Computed values

Tl2W3MoO12 (space group C2/m)
functional: HSE06 hybrid DFT
sizes of the largest moments within atomic spheres (Mo): 1.03 μB

NbSeS (space group P-3m1)
functional: HSE06 hybrid DFT
sizes of the largest moments within atomic spheres (Nb): 0.53 μB

Cs2NaCrCl6 (space group P-3m1)
functional: HSE06 hybrid DFT
sizes of the largest moments within atomic spheres (Cr): 2.78 μB

LiGa4VO8 (space group C2/m)
functional: HSE06 hybrid DFT
sizes of the largest moments within atomic spheres (V): 1.54 μB

Na2Mn3I2Cl6 (space group R-3m)
functional: HSE06 hybrid DFT
sizes of the largest moments within atomic spheres (Mn): 4.52 μB

Cu2Ge3O8 (space group C2/m)
functional: HSE06 hybrid DFT
sizes of the largest moments within atomic spheres (Cu): 0.78 μB
sizes of the largest moments within atomic spheres (O): 0.10 μB

Na5Cr(PO4)2F2 (space group P-3)
functional: HSE06 hybrid DFT
sizes of the largest moments within atomic spheres (Cr): 2.43 μB

Rb2FeCl2F2 (space group C2/m)
functional: HSE06 hybrid DFT
sizes of the largest moments within atomic spheres (Fe): 3.33 μB

dorallcharite (TlFe3(SO4)2(OH)6)
functional: HSE06 hybrid DFT
sizes of the largest moments within atomic spheres (Fe): 4.09 μB

C4H7CuNO5 (space group P21/c)
functional: HSE06 hybrid DFT
sizes of the largest moments within atomic spheres (Cu): 0.75 μB

Cr(BF4)2 (space group C2/m)
functional: HSE06 hybrid DFT
sizes of the largest moments within atomic spheres (Cr): 3.17 μB

Rb2BaHgF8 (space group P2/m)
functional: HSE06 hybrid DFT
sizes of the largest moments within atomic spheres (Hg): 0.56 μB
sizes of the largest moments within atomic spheres (F): 0.25 μB